Within r²SCAN, CaB2TeO6 (P-31c) is found to have a volume of the unit cell of 237.0 Å³, a number of atoms in the cell of 20 and a volume per atom of 11.85 Å³.

La1 Sc2 Y4 (P1) was studied in r²SCAN, where its unit cell volume (Z = 2) equals 443.9 Å³.

cadmium cyanamide (R-3m) was studied in r2SCAN+D3(BJ), where its unit cell volume (hexagonal axes, 12 atoms) equals 156.7 Å³.

Within r²SCAN, NaSr15Ir8Ta8O48 (P1) is found to have a volume of the unit cell of 1006 Å³ and a number of atoms in the cell of 80.

Within rVV10, Ge2Y2S5 (P-3m1) is found to have a volume of the unit cell of 213.0 Å³ and a number of atoms in the cell of 9.

Within r²SCAN, Ca1 Mg1 Mn2 O4 (Pmn2_1) is found to have a unit-cell volume of 217.3 Å³ and a number of atoms in the cell of 16.

Ba3BiO (Pm-3m) was studied in r²SCAN, where its cell volume equals 161.3 Å³, its number of atoms in the cell equals 5 and its volume per atom equals 32.26 Å³.

Within MACE-MPA-0 (machine-learned potential), cesium uranyl bromide (C2/m) is found to have a volume of the unit cell (Z = 2) of 650.2 Å³.

Ag1 Al1 La1 Sr1 (F-43m) was studied in vdW-DF-cx, where its cell volume V equals 448.5 Å³, its number of atoms in the cell equals 16 and its volume per atom equals 28.03 Å³.

ordered In0.5Ga0.5Bi (R-3m) was studied in WC, where its volume of the conventional unit cell (hexagonal axes, 12 atoms) equals 337.9 Å³.

Al1 Pt2 (Pnma) was studied in GGA-PBEsol, where its conventional cell volume equals 173.3 Å³, its number of formula units Z equals 4 and its volume per atom equals 14.44 Å³.

Within LAK, stephanite (Ag5SbS4) is found to have a cell volume V of 941.6 Å³ and a number of formula units Z of 4.